Calculated properties

formula & space group & theory & result \\
\hline
tetragonal LaZnGeF & P4/nmm & r2SCAN & mean net atomic charge of La from Bader analysis 1.84 e; mean net atomic charge of Zn from Bader analysis 0.13 e; mean net atomic charge of Ge from Bader analysis -1.13 e; mean net atomic charge of F from Bader analysis -0.85 e \\
monoclinic C$_{2}$H$_{8}$CaN$_{8}$O$_{6}$ & C2/c & r2SCAN+rVV10 & occupation n_1s per H atom 0.4; DOS-weighted average of E − E$_{VBM}$ over occupied H 1s states -7.06 eV \\
film of Fm-3m MgS(100) on I-42d CuBS$_{2}$(101) & - & r2SCAN+rVV10 & work of separation 0.628 J/m2; minimum interfacial distance 2.27 Å; interface dipole barrier -1.06 eV \\
cubic ScCu$_{7}$O$_{12}$ & Im-3 & HSE06 & density of states within about 0.4 eV of the Fermi energy 0.209 states/eV per atom \\
rhombohedral CuCo$_{2}$Fe$_{3}$(PO$_{4}$)$_{6}$ & R3 & r2SCAN+U & E$_{form}$ -2.0 eV atom⁻¹ \\
monoclinic Co$_{2}$Ir & C2/m & r2SCAN+SOC & μ₀M_spin 1.43 T \\
monoclinic C$_{14}$H$_{13}$N$_{3}$O$_{6}$ & P2$_{1}$ & HSE06 & calculated min. direct gap 3.01 eV; calculated energy gap including spin-orbit interaction 3.01 eV \\
tetragonal LaRhBi$_{2}$ & P4/nmm & r2SCAN+rVV10 & normalized volume derivative of the magnetic moment, (V/M)(dM/dV) 1.47; bulk modulus under hydrostatic loading 68.9 GPa \\